Simulation summary

DFT-HSE06 run on Ta5VRhNi (space group P1), P1 order with 58% unlike pairs (remark: doubtful: it includes the strain energy of another functional's geometry) finished: total energy with respect to the Pmm2-ordered phase = 2.797 meV atom⁻¹